r2SCAN+rVV10 run on C12H28N4O2P2 (P-1, No. 2) finished: C 2p orbital occupancy per atom = 3.1, centre of gravity of the occupied C 2p states with respect to the top of the valence band = -5.17 eV, H 1s orbital occupancy per atom = 0.7, centre of gravity of the occupied H 1s states with respect to the top of the valence band = -5.30 eV, P 3p orbital occupancy per atom = 1.6, centre of gravity of the occupied P 3p states with respect to the top of the valence band = -5.98 eV
r2SCAN meta-GGA run on Ca2YNpN4 (P2/m, No. 10) finished: Y 4d orbital occupancy per atom = 1.4, centre of gravity of the occupied Y 4d states with respect to the top of the valence band = -2.99 eV, Np 6d orbital occupancy per atom = 1.9, centre of gravity of the occupied Np 6d states with respect to the top of the valence band = -3.40 eV, Np 5f orbital occupancy per atom = 3.7, centre of gravity of the occupied Np 5f states with respect to the top of the valence band = -1.55 eV
r2SCAN+rVV10 run on Rb6SrCl8 (Fm-3m) finished: Rb 4p orbital occupancy per atom = 6.0, centre of gravity of the occupied Rb 4p states with respect to the top of the valence band = -8.11 eV, Cl 3p orbital occupancy per atom = 5.8, centre of gravity of the occupied Cl 3p states with respect to the top of the valence band = -0.38 eV
r2SCAN meta-GGA run on YbCuPb (P63/mmc) finished: Yb 5d orbital occupancy per atom = 1.9, centroid of the occupied Yb 5d PDOS (EF = 0) = -3.40 eV, Yb 4f orbital occupancy per atom = 13.7, centroid of the occupied Yb 4f PDOS (EF = 0) = -0.31 eV, Cu 3d orbital occupancy per atom = 9.7, centroid of the occupied Cu 3d PDOS (EF = 0) = -2.99 eV
r2SCAN meta-GGA run on Sr2MgZn2Sn2(PO4)4 (P1, No. 1) finished: P 3p orbital occupancy per atom = 1.0, centre of gravity of the occupied P 3p states with respect to the top of the valence band = -6.58 eV, O 2p orbital occupancy per atom = 5.1, centre of gravity of the occupied O 2p states with respect to the top of the valence band = -4.41 eV
r2SCAN meta-GGA run on Zn4In2O7 (P63/mmc, No. 194) finished: Zn 3d orbital occupancy per atom = 9.9, centre of gravity of the occupied Zn 3d states with respect to the top of the valence band = -4.36 eV, In 5s orbital occupancy per atom = 0.5, centre of gravity of the occupied In 5s states with respect to the top of the valence band = -5.16 eV, In 5p orbital occupancy per atom = 0.7, centre of gravity of the occupied In 5p states with respect to the top of the valence band = -3.57 eV
r2SCAN+rVV10 run on Fr5KH6 (C2/m, No. 12) finished: K 3p orbital occupancy per atom = 6.0, centre of gravity of the occupied K 3p states with respect to the top of the valence band = -13.57 eV, H 1s orbital occupancy per atom = 1.6, centre of gravity of the occupied H 1s states with respect to the top of the valence band = -0.74 eV
r2SCAN meta-GGA run on Ti3GaC (P4/mbm, No. 127) finished: Ti 3d orbital occupancy per atom = 2.8, centroid of the occupied Ti 3d PDOS (EF = 0) = -2.14 eV, Ga 4s orbital occupancy per atom = 1.2, centroid of the occupied Ga 4s PDOS (EF = 0) = -7.01 eV, Ga 4p orbital occupancy per atom = 2.7, centroid of the occupied Ga 4p PDOS (EF = 0) = -2.44 eV
r2SCAN+rVV10 run on C5H9NO (P21/c) finished: C 2p orbital occupancy per atom = 2.8, centre of gravity of the occupied C 2p states with respect to the top of the valence band = -4.83 eV, H 1s orbital occupancy per atom = 0.7, centre of gravity of the occupied H 1s states with respect to the top of the valence band = -4.81 eV, O 2p orbital occupancy per atom = 4.7, centre of gravity of the occupied O 2p states with respect to the top of the valence band = -2.68 eV
r2SCAN meta-GGA run on HfTi3P4 (P3m1, No. 156) finished: Hf 5d orbital occupancy per atom = 3.2, Ti 3d orbital occupancy per atom = 3.0, centroid of the occupied Ti 3d PDOS (EF = 0) = -2.73 eV, P 3p orbital occupancy per atom = 3.8, centroid of the occupied P 3p PDOS (EF = 0) = -3.93 eV
r2SCAN meta-GGA run on HfIrPtZn (I-4m2, No. 119) finished: Zn 3d orbital occupancy per atom = 9.9, centroid of the occupied Zn 3d PDOS (EF = 0) = -7.52 eV
r2SCAN+U run on Cs2CoSiO4 (Cmc21, No. 36) finished: O 2p orbital occupancy per atom = 5.2, centre of gravity of the occupied O 2p states with respect to the top of the valence band = -2.77 eV
r2SCAN meta-GGA run on CeY2N3 (P-3m1, No. 164) finished: Ce 5d orbital occupancy per atom = 1.6, centroid of the occupied Ce 5d PDOS (EF = 0) = -3.17 eV, Ce 4f orbital occupancy per atom = 1.0, centroid of the occupied Ce 4f PDOS (EF = 0) = -1.16 eV, Y 4d orbital occupancy per atom = 1.4, centroid of the occupied Y 4d PDOS (EF = 0) = -3.03 eV
r2SCAN meta-GGA run on V2Pd9In (P4/mmm, No. 123) finished: In 5p orbital occupancy per atom = 1.9, centroid of the occupied In 5p PDOS (EF = 0) = -3.84 eV
r2SCAN meta-GGA run on La2Pd4GaSb3 (P-4m2, No. 115) finished: Ga 4s orbital occupancy per atom = 1.3, centroid of the occupied Ga 4s PDOS (EF = 0) = -6.34 eV, Ga 4p orbital occupancy per atom = 2.1, centroid of the occupied Ga 4p PDOS (EF = 0) = -2.93 eV, Sb 5s orbital occupancy per atom = 1.5, centroid of the occupied Sb 5s PDOS (EF = 0) = -10.09 eV
r2SCAN meta-GGA run on Pt5Ag4 (I4/mmm, No. 139) finished: Pt 5d orbital occupancy per atom = 9.1, centroid of the occupied Pt 5d PDOS (EF = 0) = -2.64 eV, Ag 4d orbital occupancy per atom = 9.8, centroid of the occupied Ag 4d PDOS (EF = 0) = -4.44 eV
r2SCAN meta-GGA run on ZrAgZn (P-6m2) finished: Zr 4d orbital occupancy per atom = 3.4, centroid of the occupied Zr 4d PDOS (EF = 0) = -1.90 eV, Ag 4d orbital occupancy per atom = 9.7, centroid of the occupied Ag 4d PDOS (EF = 0) = -5.42 eV, Zn 3d orbital occupancy per atom = 9.9, centroid of the occupied Zn 3d PDOS (EF = 0) = -7.47 eV
r2SCAN+rVV10 run on BiXeF9 (P-1) finished: F 2p orbital occupancy per atom = 5.5, centre of gravity of the occupied F 2p states with respect to the top of the valence band = -2.22 eV
r2SCAN+rVV10 run on C6H10CuLi2O11 (P-1, No. 2) finished: O 2p orbital occupancy per atom = 4.8, centre of gravity of the occupied O 2p states with respect to the top of the valence band = -3.84 eV
r2SCAN meta-GGA run on Ta4FeAs (P4/mcc, No. 124) finished: Ta 5d orbital occupancy per atom = 4.0, centroid of the occupied Ta 5d PDOS (EF = 0) = -2.37 eV, Fe 3d orbital occupancy per atom = 6.8, centroid of the occupied Fe 3d PDOS (EF = 0) = -2.14 eV, As 4s orbital occupancy per atom = 1.5, centroid of the occupied As 4s PDOS (EF = 0) = -12.72 eV
r2SCAN+U+rVV10 run on CsTlMnBr4 (P21/m, No. 11) finished: Cs 5p orbital occupancy per atom = 6.0, centre of gravity of the occupied Cs 5p states with respect to the top of the valence band = -7.08 eV, Tl 6s orbital occupancy per atom = 2.0, centre of gravity of the occupied Tl 6s states with respect to the top of the valence band = -3.58 eV, Tl 6p orbital occupancy per atom = 0.8, Mn 3d orbital occupancy per atom = 5.2
r2SCAN+rVV10 run on C10H16N4O5 (C2/c, No. 15) finished: C 2p orbital occupancy per atom = 2.6, centre of gravity of the occupied C 2p states with respect to the top of the valence band = -5.14 eV, H 1s orbital occupancy per atom = 0.6, centre of gravity of the occupied H 1s states with respect to the top of the valence band = -6.25 eV, O 2p orbital occupancy per atom = 4.8, centre of gravity of the occupied O 2p states with respect to the top of the valence band = -3.10 eV
r2SCAN meta-GGA run on ScAl2F9 (P-3m1) finished: Sc 3d orbital occupancy per atom = 1.0, centre of gravity of the occupied Sc 3d states with respect to the top of the valence band = -2.50 eV, Al 3p orbital occupancy per atom = 0.5, centre of gravity of the occupied Al 3p states with respect to the top of the valence band = -3.39 eV, F 2p orbital occupancy per atom = 5.7, centre of gravity of the occupied F 2p states with respect to the top of the valence band = -1.82 eV
r2SCAN meta-GGA run on Au8Ga2Si (C2/m, No. 12) finished: Au 5d orbital occupancy per atom = 9.7, centroid of the occupied Au 5d PDOS (EF = 0) = -4.85 eV, Ga 4s orbital occupancy per atom = 1.4, centroid of the occupied Ga 4s PDOS (EF = 0) = -6.60 eV, Ga 4p orbital occupancy per atom = 2.3, centroid of the occupied Ga 4p PDOS (EF = 0) = -4.28 eV